* cubic AgAuSb (F-43m), Sb-121 Moessbauer spectrometry: r2SCAN δ(Sb) relative to InSb -1.73 mm/s, antimony nuclear quadrupole coupling e²Qq 0.00 mm/s
* monoclinic Au4InSb (Cm), Sb-121 Moessbauer spectrometry: r2SCAN δ(Sb) relative to InSb -1.76 mm/s, antimony nuclear quadrupole coupling e²Qq 3.61 mm/s, V_zz(Sb) -8.23 ×10²¹ V/m², EFG asymmetry parameter η at the Sb site 0.67
* CeUSbN2 (I4mm), 121Sb Mössbauer spectrum: r2SCAN δ(Sb) relative to InSb 0.23 mm/s, antimony nuclear quadrupole coupling e²Qq 4.32 mm/s, V_zz(Sb) -9.86 ×10²¹ V/m², EFG asymmetry parameter η at the Sb site 0.00
* orthorhombic SbAsTe3 (Pnma), Sb-121 Moessbauer spectrometry: r2SCAN+rVV10 δ(Sb) relative to InSb -4.94 mm/s, antimony nuclear quadrupole coupling e²Qq 6.89 mm/s, V_zz(Sb) -15.7 ×10²¹ V/m², EFG asymmetry parameter η at the Sb site 0.31
* orthorhombic Nb2Sb2S7 (Imm2), Sb-121 Moessbauer spectrometry: r2SCAN+rVV10 δ(Sb) relative to InSb -3.91 mm/s, antimony nuclear quadrupole coupling e²Qq 9.29 mm/s, V_zz(Sb) -21.2 ×10²¹ V/m², EFG asymmetry parameter η at the Sb site 0.36
* cubic Pd2CuSb (Fm-3m), Sb-121 Moessbauer spectrometry: r2SCAN δ(Sb) relative to InSb 1.27 mm/s, antimony nuclear quadrupole coupling e²Qq 0.00 mm/s
* triclinic KSbSeS (P-1), Sb-121 Moessbauer spectrometry: r2SCAN+rVV10 δ(Sb) relative to InSb -4.34 mm/s, antimony nuclear quadrupole coupling e²Qq 10.11 mm/s, V_zz(Sb) -23.1 ×10²¹ V/m², EFG asymmetry parameter η at the Sb site 0.75
* Mn3Cr2Sb(PO4)6 (P1), 121Sb Mössbauer spectrum: r2SCAN δ(Sb) relative to InSb 9.00 mm/s, antimony nuclear quadrupole coupling e²Qq -1.09 mm/s, V_zz(Sb) 2.48 ×10²¹ V/m², EFG asymmetry parameter η at the Sb site 0.77
* tetragonal ZrNi5Sb (P4/mmm), Sb-121 Moessbauer spectrometry: r2SCAN δ(Sb) relative to InSb 1.63 mm/s, antimony nuclear quadrupole coupling e²Qq -0.47 mm/s, V_zz(Sb) 1.07 ×10²¹ V/m², EFG asymmetry parameter η at the Sb site 0.00
* CdSbO2Cl (P21/m), 121Sb Mössbauer spectrum: r2SCAN δ(Sb) relative to InSb -4.03 mm/s, antimony nuclear quadrupole coupling e²Qq 15.08 mm/s, V_zz(Sb) -34.4 ×10²¹ V/m², EFG asymmetry parameter η at the Sb site 0.33
* orthorhombic C18H15Br2Sb (Fdd2), Sb-121 Moessbauer spectrometry: r2SCAN+rVV10 δ(Sb) relative to InSb 2.38 mm/s, antimony nuclear quadrupole coupling e²Qq -16.26 mm/s, V_zz(Sb) 37.1 ×10²¹ V/m², EFG asymmetry parameter η at the Sb site 0.10
* orthorhombic Ca3Au9Sb2 (Immm), Sb-121 Moessbauer spectrometry: r2SCAN δ(Sb) relative to InSb -1.24 mm/s, antimony nuclear quadrupole coupling e²Qq -5.88 mm/s, V_zz(Sb) 13.4 ×10²¹ V/m², EFG asymmetry parameter η at the Sb site 0.93
* Ba2Pt4Ge3Sb (P-4m2), 121Sb Mössbauer spectrum: r2SCAN δ(Sb) relative to InSb 0.54 mm/s, antimony nuclear quadrupole coupling e²Qq 7.56 mm/s, V_zz(Sb) -17.2 ×10²¹ V/m², EFG asymmetry parameter η at the Sb site 0.00
* trigonal LaPtSb (P3m1), Sb-121 Moessbauer spectrometry: r2SCAN+rVV10 δ(Sb) relative to InSb 2.03 mm/s, antimony nuclear quadrupole coupling e²Qq 5.96 mm/s, V_zz(Sb) -13.6 ×10²¹ V/m², EFG asymmetry parameter η at the Sb site 0.00
* MnHfSb2O8 (Cmmm), 121Sb Mössbauer spectrum: r2SCAN δ(Sb) relative to InSb 7.63 mm/s, antimony nuclear quadrupole coupling e²Qq -5.31 mm/s, V_zz(Sb) 12.1 ×10²¹ V/m², EFG asymmetry parameter η at the Sb site 0.91
* monoclinic ZnSbO2Br (P2_1/m), Sb-121 Moessbauer spectrometry: r2SCAN+rVV10 δ(Sb) relative to InSb -5.77 mm/s, antimony nuclear quadrupole coupling e²Qq 13.17 mm/s, V_zz(Sb) -30.0 ×10²¹ V/m², EFG asymmetry parameter η at the Sb site 0.32